{"compound": "NaScTi15O32", "space_group": "Pmm2", "system": "gap: HSE06, wavelength: 589, thickness: 500", "method": "r2SCAN with independent particles and HSE06's gap, at long wavelengths", "n(0) (IPA)": 1.97, "static birefringence Δn (IPA)": 0.367}
{"compound": "La6AlSb2", "space_group": "P-62m", "method": "r2SCAN+rVV10", "spontaneous magnetization [T]": 0.25, "spin polarisation P(E_F) [%]": -21}
{"compound": "La4Si2O7S3", "space_group": "I41/amd", "method": "DFT (r2SCAN)", "bulk modulus K [GPa]": 113}
{"compound": "Au2GeTe2", "space_group": "P21/c", "method": "r2SCAN+rVV10", "electron effective mass m_e* at 16° from the (001) normal [m₀]": 0.34, "b-axis electron effective mass [m₀]": 0.52, "electron effective mass at 16° from the a axis [m₀]": 0.65}
{"compound": "SrCuSeF", "space_group": "P4/nmm", "method": "HSEsol", "electron band mass [m₀]": 0.27}
{"compound": "ordered CsSe0.5S0.5", "space_group": "Imm2, orthorhombic", "method": "DFT (r2SCAN)", "atomic volume [Å³/atom]": 46.1}
{"compound": "AgCu3", "system": "(110) film, about 8 Å thick ({100} on the underlying cubic axes), with Pt for the outermost Ag", "method": "DFT-PBEsol", "average nearest-neighbor distance [Å]": 2.496, "thickness between the outermost atoms [Å]": 5.677, "nearest-neighbour separation between a substitutional atom and the host film [Å]": 2.650}
{"compound": "RuIrZn6", "space_group": "Pmm2, orthorhombic", "method": "DFT (r2SCAN)", "calculated electronic band gap [eV]": 0.00}
{"compound": "C18H12N2O4Zn", "space_group": "P-1, triclinic", "method": "r2SCAN+rVV10", "elastic stiffness constant C24 [GPa]": -3.0, "elastic stiffness constant C25 [GPa]": -2.5, "elastic stiffness constant C26 [GPa]": 14.0, "elastic stiffness constant C34 [GPa]": 0.4, "elastic stiffness constant C35 [GPa]": -23.6, "elastic stiffness constant C36 [GPa]": 0.1}
{"compound": "BiNi2Te2", "space_group": "P6_3/mmc, hexagonal", "method": "r2SCAN+rVV10", "absorptive part of the interband relative permittivity at 0.5 eV": 68, "absorptive part of the interband relative permittivity at 0.75 eV": 55, "absorptive part of the interband relative permittivity at 1 eV": 48, "absorptive part of the interband relative permittivity at 1.25 eV": 27, "absorptive part of the interband relative permittivity at 1.5 eV": 24, "absorptive part of the interband relative permittivity at 2 eV": 18}
{"compound": "Eu3VO6", "space_group": "Cmc2_1, orthorhombic", "method": "DFT (r2SCAN)", "principal EFG component V_zz at the V site [×10²¹ V/m²]": -3.76, "V quadrupolar asymmetry parameter η_Q": 0.05, "magnitude of the V quadrupole coupling constant [MHz]": 4.73, "highest-frequency V NQR line [MHz]": 1.01}
{"compound": "Ba18NiHf8O36", "space_group": "I4/mmm, tetragonal", "method": "DFT (r2SCAN)", "magnetic moment per atom [μB/atom]": 0.00}
{"compound": "Pt2Ga13", "space_group": "P-1", "method": "DFT (r2SCAN)", "partial DOS of Pt 5d states at E_F per eV and Pt atom": 0.14, "partial DOS of Ga 4s states at E_F per eV and Ga atom": 0.071, "partial DOS of Ga 4p states at E_F per eV and Ga atom": 0.24}
{"compound": "Sr2ZnO3", "space_group": "Pnma, orthorhombic", "method": "hybrid DFT (HSE06)", "ε_∞": 3.58, "refraction index": 1.89, "double refraction": 0.036, "normal-incidence reflectivity from ε_∞": 0.095, "α_e [Å³ per formula unit]": 9.67}
{"compound": "Sn3SiC", "space_group": "Ima2, orthorhombic", "system": "at p = 4 GPa", "method": "DFT (LDA)", "remark": "doubtful", "electronic density of states near the Fermi level (within about 0.2 eV) [states/eV per atom]": 0.292}
{"compound": "Ta2MnCo", "space_group": "Fm-3m", "method": "DFT (r2SCAN)", "electronic DOS at the Fermi energy [per eV per atom]": 0.31}
{"compound": "chalcopyrite GaAs0.5P0.5", "method": "PET-OMAD-S (machine-learned potential)", "enthalpy of formation [eV atom⁻¹]": -0.36}
{"compound": "CuSb6O8(SO4)2(001)", "space_group": "P-1, triclinic", "system": "top layer O, then O and S, from the bulk band edges", "method": "hybrid DFT (HSE06)", "surface electron affinity χ [eV]": 4.76}
{"compound": "KAuO2", "space_group": "Pmmm", "system": "holes", "method": "HSE06 + SOC", "Seebeck coefficient S at T = 600 K and doping concentration 1e+18 cm⁻³ [μV/K]": 730, "Seebeck coefficient S at T = 600 K and doping concentration 1e+19 cm⁻³ [μV/K]": 533, "Seebeck coefficient S at T = 600 K and doping concentration 1e+20 cm⁻³ [μV/K]": 341, "Seebeck coefficient S at T = 600 K and doping concentration 1e+21 cm⁻³ [μV/K]": 183}
{"compound": "R-3m GaGeTe (0001) grown on F-43m GaAs (111)A, coincidence cell 2", "method": "r2SCAN+rVV10", "work of separation [J m-2]": 0.366, "closest atomic contact across the interface [Å]": 3.14, "interfacial dipole [eV]": -0.531}
{"compound": "Tl3Mn2PaSe6", "space_group": "C2/m", "method": "r2SCAN+rVV10", "calculated electronic band gap [eV]": 1.21}
{"compound": "Si0.94Zr0.06O0.096N1.27 glass", "method": "r2SCAN+rVV10", "remark": "a learned potential made the glass", "c_v (harmonic, 100 K) [J/g·K]": 0.153, "c_v (harmonic, 150 K) [J/g·K]": 0.293, "c_v (harmonic, 200 K) [J/g·K]": 0.426, "c_v (harmonic, 250 K) [J/g·K]": 0.543, "c_v (harmonic, 300 K) [J/g·K]": 0.643, "c_v (harmonic, 400 K) [J/g·K]": 0.792}
{"compound": "Zr3Te2", "space_group": "I4/mmm, tetragonal", "method": "r2SCAN+rVV10", "exfoliation energy (E_exf) [meV/Å^2]": 27.8, "E_exf (no vdW term) [meV/Å^2]": 7.3}
{"compound": "Cu2O3", "space_group": "Fdd2", "method": "SevenNet-l3i5 (machine-learned potential)", "arithmetic mean of the Voigt and Reuss shear moduli [GPa]": 37.82, "aggregate Young's modulus Y (VRH) [GPa]": 98.78, "Poisson's ratio (Hill)": 0.306, "longitudinal wave velocity of the polycrystalline aggregate [km s⁻¹]": 4.926, "aggregate shear-wave velocity V_S [km s⁻¹]": 2.605, "Debye temperature from elastic constants [K]": 396.7}